DFT results

Task: estimate the DFT (r2SCAN) result for Mg8SiSn2 (C2/m) (remark: metallic, and in good metals electrons carry most of the heat).
Answer: B/G ratio 3.01, speed of longitudinal sound waves 4.33 km/s, shear sound velocity 2.08 km/s, average elastic wave velocity vm 2.34 km/s, Debye characteristic temperature 245 K and κ_min 0.58 W/mK

Q: What does r2SCAN+rVV10 give for Ba3I2S4 (C2/c)?
A: The B/G ratio is 2.20, the speed of longitudinal sound waves is 3.49 km/s, the shear sound velocity is 1.86 km/s, the average elastic wave velocity vm is 2.08 km/s, the Debye characteristic temperature is 193 K and the κ_min is 0.39 W/mK.

Task: estimate the DFT (r2SCAN) result for Ag2Au4Ba3Mg2 (P-3m1) (remark: metallic, and in good metals electrons carry most of the heat).
Answer: B/G ratio 2.74, speed of longitudinal sound waves 2.89 km/s, shear sound velocity 1.43 km/s, average elastic wave velocity vm 1.61 km/s, Debye characteristic temperature 156 K and κ_min 0.34 W/mK

Task: estimate the DFT (r2SCAN) result for Co3Fe3Ni2 (Immm) (remark: metallic, and in good metals electrons carry most of the heat).
Answer: B/G ratio 2.25, speed of longitudinal sound waves 6.11 km/s, shear sound velocity 3.23 km/s, average elastic wave velocity vm 3.61 km/s, Debye characteristic temperature 480 K and κ_min 1.4 W/mK

Q: What does DFT (r2SCAN) give for Zr6FeZn (I4/mmm) (remark: metallic, and in good metals electrons carry most of the heat)?
A: The B/G ratio is 2.39, the speed of longitudinal sound waves is 4.82 km/s, the shear sound velocity is 2.50 km/s, the average elastic wave velocity vm is 2.79 km/s, the Debye characteristic temperature is 304 K and the κ_min is 0.73 W/mK.

Task: estimate the DFT (r2SCAN) result for Sr3WO6 (P21/c).
Answer: B/G ratio 2.18, speed of longitudinal sound waves 5.57 km/s, shear sound velocity 2.97 km/s, average elastic wave velocity vm 3.32 km/s, Debye characteristic temperature 403 K and κ_min 1.1 W/mK

Q: What does r2SCAN+U give for F4MgMn (P2_1/c)?
A: The B/G ratio is 2.43, the speed of longitudinal sound waves is 6.47 km/s, the shear sound velocity is 3.33 km/s, the average elastic wave velocity vm is 3.73 km/s, the Debye characteristic temperature is 486 K and the κ_min is 1.4 W/mK.

Q: What does DFT (r2SCAN) give for Nb2NiRuSn2 (I-42d)?
A: The B/G ratio is 2.21, the speed of longitudinal sound waves is 5.51 km/s, the shear sound velocity is 2.92 km/s, the average elastic wave velocity vm is 3.27 km/s, the Debye characteristic temperature is 366 K and the κ_min is 0.90 W/mK.

Q: What does DFT (r2SCAN) give for GeNiPt2 (Fmmm) (remark: metallic, and in good metals electrons carry most of the heat)?
A: The B/G ratio is 3.44, the speed of longitudinal sound waves is 4.36 km/s, the shear sound velocity is 1.99 km/s, the average elastic wave velocity vm is 2.25 km/s, the Debye characteristic temperature is 278 K and the κ_min is 0.80 W/mK.

Q: What does r2SCAN+U give for FeIrO6Sr (P312)?
A: The B/G ratio is 2.38, the speed of longitudinal sound waves is 5.14 km/s, the shear sound velocity is 2.67 km/s, the average elastic wave velocity vm is 2.99 km/s, the Debye characteristic temperature is 372 K and the κ_min is 1.0 W/mK.

Task: estimate the DFT (r2SCAN) result for Co4NiIr3 (C2/m) (remark: metallic, and in good metals electrons carry most of the heat).
Answer: B/G ratio 2.35, speed of longitudinal sound waves 5.05 km/s, shear sound velocity 2.63 km/s, average elastic wave velocity vm 2.94 km/s, Debye characteristic temperature 378 K and κ_min 1.1 W/mK

Q: What does DFT (r2SCAN) give for AuNbPd (Pnma) (remark: metallic, and in good metals electrons carry most of the heat)?
A: The B/G ratio is 2.52, the speed of longitudinal sound waves is 4.83 km/s, the shear sound velocity is 2.46 km/s, the average elastic wave velocity vm is 2.76 km/s, the Debye characteristic temperature is 324 K and the κ_min is 0.84 W/mK.

Task: estimate the DFT (r2SCAN) result for Ba2PdInO6 (Fm-3m) (remark: metallic, and in good metals electrons carry most of the heat).
Answer: B/G ratio 1.87, speed of longitudinal sound waves 5.92 km/s, shear sound velocity 3.31 km/s, average elastic wave velocity vm 3.68 km/s, Debye characteristic temperature 456 K and κ_min 1.2 W/mK

Q: What does r2SCAN+rVV10 give for HgGa4Sb4Te (R3m)?
A: The B/G ratio is 1.82, the speed of longitudinal sound waves is 3.86 km/s, the shear sound velocity is 2.17 km/s, the average elastic wave velocity vm is 2.42 km/s, the Debye characteristic temperature is 233 K and the κ_min is 0.48 W/mK.

Q: What does DFT (r2SCAN) give for IrRhRuTi (Pmmm) (remark: metallic, and in good metals electrons carry most of the heat)?
A: The B/G ratio is 1.98, the speed of longitudinal sound waves is 5.98 km/s, the shear sound velocity is 3.28 km/s, the average elastic wave velocity vm is 3.66 km/s, the Debye characteristic temperature is 451 K and the κ_min is 1.2 W/mK.

Task: estimate the DFT (r2SCAN) result for L21 Ag2InTm (remark: metallic, and in good metals electrons carry most of the heat).
Answer: B/G ratio 3.25, speed of longitudinal sound waves 3.54 km/s, shear sound velocity 1.65 km/s, average elastic wave velocity vm 1.86 km/s, Debye characteristic temperature 203 K and κ_min 0.51 W/mK

Task: estimate the DFT (r2SCAN) result for AlCoIrMn (F-43m) (remark: metallic, and in good metals electrons carry most of the heat).
Answer: B/G ratio 1.85, speed of longitudinal sound waves 5.49 km/s, shear sound velocity 3.08 km/s, average elastic wave velocity vm 3.43 km/s, Debye characteristic temperature 434 K and κ_min 1.2 W/mK

Task: estimate the DFT (r2SCAN) result for Mg4Y3 (I4/mmm) (remark: metallic, and in good metals electrons carry most of the heat).
Answer: B/G ratio 1.60, speed of longitudinal sound waves 4.83 km/s, shear sound velocity 2.82 km/s, average elastic wave velocity vm 3.12 km/s, Debye characteristic temperature 309 K and κ_min 0.64 W/mK

Task: estimate the DFT (r2SCAN) result for AgBa8Ga2 (C2/m) (remark: metallic, and in good metals electrons carry most of the heat).
Answer: B/G ratio 1.68, speed of longitudinal sound waves 2.33 km/s, shear sound velocity 1.34 km/s, average elastic wave velocity vm 1.49 km/s, Debye characteristic temperature 125 K and κ_min 0.22 W/mK

Q: What does DFT (r2SCAN) give for Gd(OH)2Cl (P21/m)?
A: The B/G ratio is 2.06, the speed of longitudinal sound waves is 4.17 km/s, the shear sound velocity is 2.26 km/s, the average elastic wave velocity vm is 2.52 km/s, the Debye characteristic temperature is 328 K and the κ_min is 0.92 W/mK.

Task: estimate the DFT (r2SCAN) result for Ca2Ir3PtSi4 (P-4m2) (remark: metallic, and in good metals electrons carry most of the heat).
Answer: B/G ratio 3.38, speed of longitudinal sound waves 4.86 km/s, shear sound velocity 2.24 km/s, average elastic wave velocity vm 2.52 km/s, Debye characteristic temperature 293 K and κ_min 0.79 W/mK

Q: What does DFT (r2SCAN) give for Cr2NiIr9 (P4/mmm) (remark: metallic, and in good metals electrons carry most of the heat)?
A: The B/G ratio is 1.57, the speed of longitudinal sound waves is 5.49 km/s, the shear sound velocity is 3.22 km/s, the average elastic wave velocity vm is 3.57 km/s, the Debye characteristic temperature is 445 K and the κ_min is 1.2 W/mK.

Task: estimate the DFT (r2SCAN) result for CaFeMnSi2 (I-4m2) (remark: metallic, and in good metals electrons carry most of the heat).
Answer: B/G ratio 1.35, speed of longitudinal sound waves 6.35 km/s, shear sound velocity 3.88 km/s, average elastic wave velocity vm 4.28 km/s, Debye characteristic temperature 502 K and κ_min 1.2 W/mK

Q: What does r2SCAN+rVV10 give for BaZnOTe (P63mc)?
A: The B/G ratio is 2.05, the speed of longitudinal sound waves is 3.84 km/s, the shear sound velocity is 2.09 km/s, the average elastic wave velocity vm is 2.33 km/s, the Debye characteristic temperature is 236 K and the κ_min is 0.52 W/mK.